## Sr3AlGe3 (C2/m, monoclinic)
r2SCAN results
E_hull: 26 meV atom⁻¹
energy of cohesion: 3.57 eV atom⁻¹
total density of states (TDOS) at EF: 0.22 per eV per atom
bare linear specific-heat coefficient γb: 3.64 mJ/(mol K²)
theoretical density: 4.46 g/cc

## CaIrSi2 (Cmcm, orthorhombic)
r2SCAN results
E_hull: 19 meV atom⁻¹
energy of cohesion: 5.44 eV atom⁻¹
total density of states (TDOS) at EF: 0.39 per eV per atom
bare linear specific-heat coefficient γb: 3.68 mJ/(mol K²)
theoretical density: 6.55 g/cc
DFT+SOC formation energy: -0.792 eV atom⁻¹

## Y3Ru3Zn8 (Immm, orthorhombic)
r2SCAN results
E_hull: 23 meV atom⁻¹
energy of cohesion: 3.41 eV atom⁻¹
total density of states (TDOS) at EF: 0.47 per eV per atom
bare linear specific-heat coefficient γb: 15.7 mJ/(mol K²)
theoretical density: 7.55 g/cc

## SrCu2O3 (Cmmm, orthorhombic)
r2SCAN results
theoretical density at a temperature of 300 K: 5.43 g/cc
bulk modulus K0 in the static approximation: 90 GPa
bulk modulus at 0 K: 87 GPa
bulk modulus at room temperature: 85 GPa
heat capacity Cp at room temperature: 126.6 J/(mol K)
mass-specific heat capacity at room temperature: 0.482 J g⁻¹ K⁻¹

## Y5Rh4In (P4/mmm, tetragonal)
r2SCAN results
E_hull: 18 meV atom⁻¹
energy of cohesion: 5.30 eV atom⁻¹
total density of states (TDOS) at EF: 0.44 per eV per atom
bare linear specific-heat coefficient γb: 10.3 mJ/(mol K²)
theoretical density: 7.57 g/cc

## Li4CrV3O8 (R-3m, rhombohedral)
r2SCAN+U, harmonic results
ratio of upper to lower edge of the lowest phonon band gap (r2SCAN+U, 1 if no gap): 1
zero-point vibrational energy (ZPVE) calculated with r2SCAN+U: 70.8 meV atom⁻¹
vibrational contribution to the entropy at T = 298 K from r2SCAN with a Hubbard U correction: 243 J/(mol K)

## Sc6Sn2P (P-62m, hexagonal)
r2SCAN results
E_hull: 32 meV atom⁻¹
energy of cohesion: 4.60 eV atom⁻¹
total density of states (TDOS) at EF: 0.85 per eV per atom
bare linear specific-heat coefficient γb: 17.91 mJ/(mol K²)
theoretical density: 4.55 g/cc
DFT+SOC formation energy: -0.814 eV atom⁻¹

## NiSn with Zn substituted for 1 of the 10 Ni atoms and Pb for 4 of the 10 Sn atoms
r2SCAN results
remark: it fails the test of stability
relative volume of formation: -9.61 %
energy of formation ΔEf: -0.114 eV/atom
energy relative to competing phases: 0.098 eV/atom

## Nb3WMo8 (Immm, orthorhombic), (001) surface plane, slab thickness = 4.7 Å
PBEsol+DMFT results
γel: 78.50 mJ/(mol K²)

## TaV2Ru3 (P4/mmm)
r2SCAN results
E_hull: 47 meV atom⁻¹
energy of cohesion: 6.37 eV atom⁻¹
total density of states (TDOS) at EF: 0.74 per eV per atom
bare linear specific-heat coefficient γb: 10.50 mJ/(mol K²)
theoretical density: 11.44 g/cc
DFT+SOC formation energy: -0.337 eV atom⁻¹

## Sc8CuC4 (I4/m, tetragonal)
r2SCAN results
E_hull: 106 meV atom⁻¹
energy of cohesion: 5.57 eV atom⁻¹
total density of states (TDOS) at EF: 0.49 per eV per atom
bare linear specific-heat coefficient γb: 15.1 mJ/(mol K²)
theoretical density: 3.58 g/cc

## TiNbSi2P2 (P4mm, tetragonal)
r2SCAN results
E_hull: 84 meV atom⁻¹
energy of cohesion: 5.26 eV atom⁻¹
total density of states (TDOS) at EF: 0.27 per eV per atom
bare linear specific-heat coefficient γb: 3.84 mJ/(mol K²)
theoretical density: 4.79 g/cc

## Au2Ga2Sb (P63/mmc)
r2SCAN results
E_hull: 56 meV atom⁻¹
energy of cohesion: 3.15 eV atom⁻¹
total density of states (TDOS) at EF: 0.34 per eV per atom
bare linear specific-heat coefficient γb: 3.95 mJ/(mol K²)
theoretical density: 10.38 g/cc
DFT+SOC formation energy: -0.151 eV atom⁻¹

## potassium hydrogen selenite (KHSeO3) (P-1, triclinic)
r2SCAN results
CV at 50 K: 33.0 J/(mol K)
CV at 100 K: 61.8 J/(mol K)
CV at 200 K: 89.4 J/(mol K)
CV at 298 K: 105.0 J/(mol K)
CV at 600 K: 127.8 J/(mol K)
CV at 1000 K: 137.4 J/(mol K)

## Sc2InYN4 (P4mm)
PBEsol results
lowest ω_opt(Γ) (< 0 if imaginary): 107.1 cm⁻¹
average linear thermal expansion coefficient at room temperature: 8.770 10⁻⁶/K
α⊥c(300 K): 11.69 10⁻⁶/K
c-axis coefficient of thermal expansion (CTE) at room temperature: 2.922 10⁻⁶/K
Grüneisen parameter at room temperature: 1.769
heat capacity Cp at room temperature: 162.88 J/(mol K)

## Mn2PaSe6 (C2/m, monoclinic)
r2SCAN+rVV10 results
E_hull: 85 meV atom⁻¹
energy of cohesion: 4.29 eV atom⁻¹
total density of states (TDOS) at EF: 0.47 per eV per atom
bare linear specific-heat coefficient γb: 9.90 mJ/(mol K²)
theoretical density: 6.16 g/cc
DFT+SOC formation energy: -0.963 eV atom⁻¹